{"formula": "SrCaRh4Sn4", "sg": "Cmmm", "xc": "PET-MAD-S 1.6 (machine-learned potential)", "aggregate shear-wave velocity VS [km s⁻¹]": 2.020, "Debye characteristic temperature from elastic data [K]": 239.4}
{"formula": "ScBiS", "sg": "#129", "xc": "DFT-LDA", "remark": "doubtful", "softest optical mode frequency at q = 0 (negative if unstable) [cm⁻¹]": -92.11}
{"formula": "Ga2TeSeS", "sg": "Cc", "case": "at 300 K", "xc": "r2SCAN+rVV10", "frequency at 50% cumulative lattice thermal conductivity for 100 nm grains [cm⁻¹]": 38, "frequency at 90% cumulative lattice thermal conductivity for 100 nm grains [cm⁻¹]": 98}
{"formula": "K2MgNp3O12", "sg": "C2/m", "xc": "DFT (r2SCAN)", "total ms (with SOC) [μB per formula unit]": 0.95}
{"formula": "beta-WCl6", "xc": "r2SCAN+rVV10 shifted to the HSE06 gap", "ordinary refractive index at 589 nm": 2.61, "index of refraction along c at a wavelength of 589 nm": 2.82}
{"formula": "Hf3Zn2(110) surface", "sg": "#123", "case": "6.8 Å thick", "xc": "DFT (PBEsol)", "surface energy σ [J/m2]": 1.91}
{"formula": "Pd5Pt5Zn2", "sg": "C2/m", "xc": "DFT (r2SCAN)", "DOS at EF with SOC [per eV per atom]": 0.94}
{"formula": "Sc3Ni2Ag", "sg": "#123", "xc": "hybrid DFT (HSE06)", "D(E) averaged from about 0.2 eV below to about 0.2 eV above EF [states/eV per atom]": 0.465}
{"formula": "TaCuPtPd", "sg": "#119", "xc": "DFT-LDA", "D(E) averaged from about 0.2 eV below to about 0.2 eV above EF [states/eV per atom]": 0.859, "average vF [10⁵ m/s]": 2.492}
{"formula": "CaPd4Si2", "sg": "#136", "xc": "DFT (r2SCAN)", "superconducting pairing gap [meV]": 0.038, "superconducting London penetration depth [nm]": 51, "coherence length [nm]": 2000, "electronic heat capacity coefficient renormalised by electron-phonon coupling [mJ/(K² mol of formula units)]": 12, "density of states at the Fermi level for both spins [per eV per atom]": 0.52, "plasma energy ħω_p [eV]": 4.6}
{"formula": "spinel CdSc2Se4", "xc": "r2SCAN+rVV10", "average vibrational frequency of the cadmium atoms [cm⁻¹]": 102, "average vibrational frequency of the scandium atoms [cm⁻¹]": 198, "average vibrational frequency of the selenium atoms [cm⁻¹]": 143}
{"formula": "NbOBr3", "sg": "P-421m", "case": "at 300 K", "xc": "r2SCAN+rVV10", "frequency at 50% cumulative lattice thermal conductivity for 100 nm grains [cm⁻¹]": 245, "frequency at 90% cumulative lattice thermal conductivity for 100 nm grains [cm⁻¹]": 788}